| crystal | space group | functional | result |
|---|---|---|---|
| CaMgSb | I4/mmm | SCAN | unit cell volume (Z = 4) 319.8 Å³; volume per atom 26.65 Å³ |
| In2Ge3S3Te3 | R3m | rVV10 | cell volume V (hexagonal axes) 876.2 Å³; number of formula units Z 3 |
| Mg2HgZn3Te6 | P3m1 | r²SCAN | conventional cell volume 376.9 Å³; number of atoms in the cell 12; volume per atom 31.41 Å³ |
| Pb3CdS4 | Pmmm | GAM | unit cell volume 216.6 Å³; number of formula units Z 1 |
| Hg3S2Se | Imm2 | HISS | volume of the conventional unit cell 317.9 Å³; number of atoms in the cell 12 |
| Ga4Ge3O12 | C2/m | HSE | unit cell volume (38 atoms) 388.4 Å³ |
| Ge2Sc2SeTe4 | Cm | GGA-PBEsol | unit cell volume (18 atoms) 486.8 Å³ |
| LiMgMn3N3 | P21/m | r²SCAN | unit cell volume 191.8 Å³; number of atoms in the cell 16 |
| half-Heusler YNiBi | - | r²SCAN | cell volume V (Z = 4) 268.3 Å³ |
| Mo2Ag2Cu | I4mm | r²SCAN | cell volume 152.4 Å³; number of atoms in the cell 10 |
| Y2NiZnSi2 | Pmm2 | r²SCAN | unit cell volume 113.7 Å³; number of atoms in the cell 6 |
| Ba8In2Al | Immm | r²SCAN | unit cell volume (Z = 2) 969.8 Å³ |
| Zr2Ti2GaC3 | P63/mmc | r²SCAN | volume of the conventional unit cell 216.8 Å³; number of atoms in the cell 16; volume per atom 13.55 Å³ |
| 2H-aluminum phosphide | - | LDA | unit-cell volume 80.04 Å³; number of formula units Z 2; volume per atom 20.01 Å³ |
| AlSeCl7 | P3 | r2SCAN+rVV10 | unit cell volume 265.6 Å³; number of formula units Z 1; volume per atom 29.51 Å³ |
| RbScC2S2O4 | P-1 | GGA-PBEsol | cell volume V 179.2 Å³; number of atoms in the cell 10; volume per atom 17.92 Å³ |
| NaNiPuSe3 | Cmcm | r²SCAN | cell volume (24 atoms) 583.9 Å³ |
| Bi2CoSnO6 | R3 | r2SCAN+U+rVV10 | conventional cell volume (hexagonal axes) 396.3 Å³; number of atoms in the cell 30; volume per atom 13.21 Å³ |
| chalcopyrite CdSiAs2 | I-42d | r2SCANh | volume of the conventional unit cell (Z = 4) 380.5 Å³; volume per atom 23.78 Å³ |
| Sc4InSnC2 | P-6m2 | HSE | volume of the unit cell (Z = 1) 146.8 Å³; volume per atom 18.34 Å³ |
| LiTl11Pa4F32 | Amm2 | PBE0 | unit cell volume (96 atoms) 1836 Å³; volume per atom 19.13 Å³ |
| KPdO6Br | P312 | GGA-PBEsol | unit cell volume 130.3 Å³; number of atoms in the cell 9 |
| NaLaZr2O6 | Fm-3m | AM05 | cell volume V (Z = 4) 556.3 Å³; volume per atom 13.91 Å³ |
| In3AlN2As2 | R3m | PET-MAD-S 1.6 (machine-learned potential) | unit cell volume (hexagonal axes, 24 atoms) 483.3 Å³ |